[GGA-PBE] alpha-Ti: unit cell volume = 34.82 Å³, number of atoms in the cell = 2, volume per atom = 17.41 Å³
[DFT-LDA] TiO2 [P63/mmc]: unit cell volume (12 atoms) = 284.4 Å³
[GGA-PBEsol] KYS2 [R-3m]: unit cell volume (hexagonal axes) = 299.6 Å³, number of atoms in the cell = 12
[GGA-PBEsol] La3SmAl2 [Pmc21]: unit cell volume (12 atoms) = 339.6 Å³
[GFN1-xTB (tight binding)] Ga4Al2P5As [Pmm2]: unit cell volume (12 atoms) = 266.8 Å³
[GGA-PBEsol] monoclinic BaCO3: unit cell volume = 153.7 Å³, number of atoms in the cell = 10
[r²SCAN] Pd7Co [Fm-3m]: unit cell volume (32 atoms) = 468.6 Å³
[r²SCAN] LiCaSb [F-43m]: unit cell volume = 297.0 Å³, number of formula units Z = 4
[DFT-LDA] Tl2ZnCl4 [P21] (remark: doubtful: it relaxed to a cell whose proportions differ from the given one's by over 8%): unit cell volume (14 atoms) = 359.2 Å³
[r²SCAN] MoAl2 [P6222]: unit cell volume = 136.6 Å³, number of formula units Z = 3
[r²SCAN] La3RhAg [P-1]: unit cell volume (10 atoms) = 292.6 Å³, volume per atom = 29.26 Å³
[r2SCAN+rVV10] 2H-CdI2 [P-3m1]: unit cell volume (3 atoms) = 108.5 Å³